Calculated properties

Formula & Symmetry & System & Method & Remark & Maximum zone-center phonon frequency (no LO-TO splitting) [cm-1] \\
\hline
SrSiO3 & P2_12_12_1 & lattice fixed to that of BaSiO3 & r2SCAN & without LO-TO splitting & 1042 \\